Crystal	Symmetry	Method	Remark	Total spin moment [μB/formula unit]
Sn4Ag3Co5Zr4	P-43m	PBEsol+SOC	doubtful; another spin order may be lower	2.92